Simulation summary

Crystal & Space group & System & Functional & Remark & Maximum zone-center phonon frequency (no LO-TO splitting) [cm^-1] \\
\hline
WOBr$_{3}$ & C2/m, #12 & under uniaxial strain of -1% in the [100] direction & r2SCAN+rVV10 & without LO-TO splitting & 526 \\